First-principles data

Q: What does PBEsol+DMFT at 600 K with U = 5.6 eV and a fixed double counting give for rhombohedral LiFe$_6$Ge$_4$ (space group R$\bar{3}$m) (u: 5.6, double counting: fixed, bands: pbesol, kelvin: 600)?
A: The magnetic-ion contribution to the states at the poorer edge of the DMFT gap (0 if there is no gap or a wide band sets it) is 0.00 %.

Q: What does PBEsol+DMFT at 600 K with a fixed double counting give for tetragonal MnCoSi$_4$ (space group P4/mmm) (double counting: fixed, bands: pbesol, kelvin: 600)?
A: The magnetic-ion contribution to the states at the poorer edge of the DMFT gap (0 if there is no gap or a wide band sets it) is 0.00 %.

Task: estimate the r2SCAN+DMFT at 600 K with a fixed double counting result for rhombohedral Li$_2$MgTi$_3$Sb$_2$Te$_3$ (space group R3m).
Answer: magnetic-ion contribution to the states at the poorer edge of the DMFT gap (0 if there is no gap or a wide band sets it) 0.00 %

Q: What does PBEsol+DMFT at 600 K with a fixed double counting give for trigonal TiAg$_2$ (space group P$\bar{3}$m1)?
A: The magnetic-ion contribution to the states at the poorer edge of the DMFT gap (0 if there is no gap or a wide band sets it) is 0.00 %.